| Crystal | Space group | Method | Result | experiment |
|---|---|---|---|---|
| TiMnGa5 | P4/mmm, no. 123 | r²SCAN | energy above the convex hull 63 meV per atom; cohesive energy 3.40 eV per atom; D(EF) 0.39 per eV per atom; band-structure Sommerfeld coefficient γ_band 6.44 mJ/(mol K²); calculated density 6.84 g/cc | - |
| TiGa3 | Pm-3m, no. 221 | r²SCAN | energy above the convex hull 72 meV per atom; cohesive energy 3.63 eV per atom; D(EF) 0.56 per eV per atom; band-structure Sommerfeld coefficient γ_band 5.32 mJ/(mol K²); calculated density 6.92 g/cc | TiGa3 (tetragonal, I4/mmm): Sommerfeld coefficient 3.6 mJ/(mol K²) |
| Zr2TiCu | P4/mmm, no. 123 | r²SCAN | lowest optical-branch frequency at the BZ center (negative for an imaginary mode) 112.4 1/cm; directionally averaged linear coefficient of thermal expansion (CTE) at 300 K 9.070 10⁻⁶/K; overall Grueneisen parameter (T = 300 K) 1.422; CP(T = 300 K) 98.88 J/(mol K); entropy at 298.15 K 147.12 J/(mol K) | - |
| Ru3Al2Ge | Cmmm | r²SCAN | energy above the convex hull 0.0 meV per atom; cohesive energy 5.59 eV per atom; D(EF) 0.60 per eV per atom; band-structure Sommerfeld coefficient γ_band 8.52 mJ/(mol K²); calculated density 8.96 g/cc | - |
| Ca2Ag3ZnGa4 | P-4m2, no. 115 | r²SCAN | energy above the convex hull 73 meV per atom; cohesive energy 2.86 eV per atom; D(EF) 0.42 per eV per atom; band-structure Sommerfeld coefficient γ_band 9.9 mJ/(mol K²); calculated density 6.16 g/cc | - |
| ScNi2Ge2 | I4/mmm | PBEsol+DMFT | electronic specific-heat coefficient γ 9.830 mJ/(mol K²) | - |
| FeNi9Al2 | P4/mmm, no. 123 | r²SCAN | energy above the convex hull 0.0 meV per atom; cohesive energy 4.80 eV per atom; D(EF) 0.45 per eV per atom; band-structure Sommerfeld coefficient γ_band 12.8 mJ/(mol K²); calculated density 8.08 g/cc | - |
| LaCu2Sb2O4S2 | I4/mmm, no. 139 | r²SCAN+rVV10 | energy above the convex hull 68 meV per atom; cohesive energy 4.76 eV per atom; D(EF) 0.26 per eV per atom; band-structure Sommerfeld coefficient γ_band 6.8 mJ/(mol K²); calculated density 6.11 g/cc; spin-orbit-corrected formation energy per atom -1.511 eV per atom | - |
| Pt8Cu2Au | C2/m, no. 12 | r²SCAN | energy above the convex hull 55 meV per atom; cohesive energy 5.20 eV per atom; D(EF) 0.99 per eV per atom; band-structure Sommerfeld coefficient γ_band 25.5 mJ/(mol K²); calculated density 19.14 g/cc; spin-orbit-corrected formation energy per atom -0.049 eV per atom | - |
| Ru4IrCoSi2 | P-4m2, no. 115 | PBEsol+DMFT | electronic specific-heat coefficient γ 43.032 mJ/(mol K²) | - |
| LaRhPtP | P4/nmm, no. 129 | r²SCAN | energy above the convex hull 107 meV per atom; cohesive energy 5.77 eV per atom; D(EF) 0.55 per eV per atom; band-structure Sommerfeld coefficient γ_band 5.20 mJ/(mol K²); calculated density 10.11 g/cc; spin-orbit-corrected formation energy per atom -1.134 eV per atom | - |
| HfNb5Mo4 | P4/mmm | r²SCAN | energy above the convex hull 38 meV per atom; cohesive energy 6.18 eV per atom; D(EF) 0.94 per eV per atom; band-structure Sommerfeld coefficient γ_band 22.3 mJ/(mol K²); calculated density 9.84 g/cc; spin-orbit-corrected formation energy per atom -0.080 eV per atom | - |